Simulation summary

NaEuTlSn (F-43m) | DFT-HSE06 | theoretical least direct gap 0.33 eV
Rb2BaZn2Se4 (C2/m) | r2SCAN+rVV10 | distance to the next valence band 0.13 eV